{"compound": "Ba2InSbTe5", "space_group": "Cmc21, #36", "method": "r²SCAN+rVV10 shifted to the HSE06 gap", "refractive index at 589 nm (along a)": 4.83, "refractive index at 589 nm (along b)": 3.46, "refractive index at 589 nm (along c)": 4.07}
{"compound": "Tl2F3", "space_group": "C2/m, #12", "method": "r²SCAN shifted to the HSE06 gap", "refractive index at 589 nm (along b)": 1.91, "refractive index at 589 nm (at 43° from a)": 1.95, "refractive index at 589 nm (at 34° from c)": 2.23}